DFT results

1. CsK2Nb3O9 (cesium potassium niobium oxide) [P3m1]: DFT (PBEsol) birefringence (extraordinary less ordinary index) -0.130
2. AgBGeO4 [I-4]: DFT (PBEsol) birefringence (extraordinary less ordinary index) -0.012
3. Sc3In2AlN6 (scandium indium aluminum nitride) [P-3m1]: DFT (PBEsol) (remark: doubtful: two programs disagree under PBEsol) birefringence (extraordinary less ordinary index) -0.045